r2SCAN+rVV10 gives monoclinic NpLa2Rb2S6 in C2/m a hull distance of 44 meV per atom, a cohesion energy of 5.12 eV atom⁻¹, a mass density of 4.15 g/cm³ and a SOC-corrected formation energy of -2.075 eV atom⁻¹. r2SCAN predicts that Pd6AuZn in C2/m has a real part ε1 of the complex permittivity for 633 nm light of -11 and an ε″(633 nm) of 20. TASK gives monoclinic Te2O2SeS in Pm (under biaxial strain of +2% in the (001) plane) a directionally averaged hole effective mass (harmonic mean) of 0.960 m0 and a median optical transition energy of 5.031 eV. r2SCAN gives langasite-type lanthanum gallogermanate a mean La Bader volume of 18.9 Å3, a mean Ga Bader volume of 8.4 Å3, a mean Ge Bader volume of 6.3 Å3 and a mean O Bader volume of 13.8 Å3. r2SCAN predicts that Mg3ZnSi2O8 in R-3m has an enthalpy of formation of -2.81 eV atom⁻¹. r2SCAN+U predicts that monoclinic PdNiAg2O4 in P2/m (for T = 300 K) has a cutoff frequency for 50% of the phonon heat transport of 74 cm⁻¹ and a cutoff frequency for 90% of the phonon heat transport of 213 cm⁻¹. r2SCAN+rVV10 predicts that a neutral In vacancy in cubic ordered In0.25Ga0.75Sb in P-43m (at the In-rich extreme) has an E_form of 2.03 eV. r2SCAN with HSE06 band edges predicts that a S vacancy in monoclinic Ca2P2S6 in P2_1/c (atomic position 4e: 0.27, 0.69, 0.95) (remark: further charges may be stable) has an emission FWHM at 300 K for electron capture in charge state +1 of 0.55 eV. r2SCAN+U predicts that rhombohedral NbFeMg2O6 in R3 (for T = 300 K) has a cubic force at classical thermal amplitudes (% of harmonic) of 15, a four-phonon share of heat-carrying phonon scattering in per cent of 4 and a Wigner coherence term as a percentage of total κL of 5. r2SCAN predicts that Ca3Zn2Al4 in C2/m has an interband part of Im ε(ω) at a photon energy of 3 eV of 12 and an interband part of Im ε(ω) at a photon energy of 5 eV of 4.1. r2SCAN+rVV10 gives monoclinic AgGe2As3 in Cc a volume per atom of 23.6 Å^3/atom. r2SCAN predicts that monoclinic Ti6TlO4N4 in P2_1/m has a magnetic moment of 0.00 μB/atom.